With DFT-PBE, we obtain for willemite-II trisilicon tetranitride a unit cell volume of 273.1 Å³ and a number of formula units Z of 4.

Calculations on the lead calcium oxide PbCa$_3$O$_4$ in C2/m, no. 12 with DFT-PBE yield a unit-cell volume (16 atoms) of 243.6 Å³.

Calculations on Sr$_2$MgHg$_3$ intermetallic in Cm, no. 8 with MACE-MPA-0 (machine-learned potential) yield a unit cell volume of 356.4 Å³ and a number of formula units Z of 2.

Calculations on TiNF (titanium nitride fluoride) in F-43m, no. 216 with PET-MAD-S 1.6 (machine-learned potential) yield a unit cell volume of 117.3 Å³ and a number of atoms in the cell of 12.

With DFT (r2SCAN), we obtain for La4Ge2C in Cmce a conventional cell volume (Z = 4) of 810.9 Å³.

Calculations on HfPtCuIn intermetallic in F-43m, no. 216 with DFT (r2SCAN) yield a volume of the conventional unit cell (16 atoms) of 271.5 Å³ and a volume per atom of 16.97 Å³.

Calculations on the indium aluminum oxide InAlO$_3$ in C2/m, no. 12 with DFT (r2SCAN) yield a cell volume V (Z = 4) of 217.7 Å³.

With PET-OMAD-S (machine-learned potential), we obtain for the titanium vanadium gallium germanide Ti$_3$V$_3$GaGe in R3, no. 146 a conventional cell volume (hexagonal axes, 24 atoms) of 342.1 Å³.

With PET-MAD-S 1.6 (machine-learned potential), we obtain for Nb$_2$GaC (niobium gallium carbide) in R-3m, no. 166 a volume of the conventional unit cell (hexagonal axes, 12 atoms) of 174.4 Å³.

With DFT (r2SCAN), we obtain for Ag$_2$ZnSiTe$_4$ in I-4, no. 82 a unit cell volume of 478.1 Å³ and a number of formula units Z of 2.

With DFT (r2SCAN), we obtain for Sc$_4$FeGa$_{12}$ intermetallic in Im-3m, no. 229 a unit cell volume of 566.8 Å³ and a number of atoms in the cell of 34.

With DFT-PBEsol, we obtain for Ba$_2$GaAsP in Pmmn, no. 59 a cell volume (10 atoms) of 295.0 Å³.

Calculations on Mn$_2$GaAlPb$_2$ intermetallic in P4mm, no. 99 with DFT-PBEsol yield a conventional cell volume (6 atoms) of 110.0 Å³.

Calculations on the cadmium strontium copper oxide CdSrCuO$_3$ in Imm2, no. 44 with SevenNet-l3i5 (machine-learned potential) yield a unit cell volume of 165.2 Å³, a number of formula units Z of 2 and a volume per atom of 13.76 Å³.

With PET-OMat-S (machine-learned potential), we obtain for Ge$_2$BiAsSe$_5$ in Cm, no. 8 a cell volume V of 487.4 Å³, a number of formula units Z of 2 and a volume per atom of 27.08 Å³.

With hybrid DFT (HSE06), we obtain for MgAg$_2$Cu intermetallic in Fmmm, no. 69 a unit-cell volume (16 atoms) of 263.4 Å³.

With DFT (r2SCAN), we obtain for delafossite ScCuO2 in R-3m a cell volume V (hexagonal axes) of 153.9 Å³, a number of atoms in the cell of 12 and a volume per atom of 12.82 Å³.

Calculations on the vanadium nickel palladium arsenide VNiPd$_2$As$_2$ in Pmc2$_1$, no. 26 with DFT (r2SCAN) yield a unit cell volume of 175.7 Å³ and a number of formula units Z of 2.

With MACE-MPA-0 (machine-learned potential), we obtain for Sc2InAlO6 in P-6m2 a cell volume of 120.6 Å³ and a number of atoms in the cell of 10.

With DFT (LDA), we obtain for WAl$_3$ intermetallic in I4/mmm, no. 139 a unit-cell volume of 117.1 Å³, a number of atoms in the cell of 8 and a volume per atom of 14.64 Å³.

Calculations on Cu$_3$Zn(P$_2$O$_7$)$_2$ in P2$_1$/c, no. 14 with r2SCAN+U yield a conventional cell volume (Z = 2) of 489.3 Å³.

Calculations on Ni$_4$GeSi$_3$ in R3, no. 146 with DFT (LDA) yield a cell volume V (hexagonal axes) of 270.2 Å³ and a number of formula units Z of 3.

Calculations on Pt$_2$Ni$_2$GeSi$_3$ in Pm, no. 6 with DFT-PBE yield a cell volume of 113.4 Å³, a number of atoms in the cell of 8 and a volume per atom of 14.18 Å³.

Calculations on Rh2VSn in I4/mmm with r2SCAN+rVV10 yield a unit-cell volume of 120.6 Å³, a number of atoms in the cell of 8 and a volume per atom of 15.07 Å³.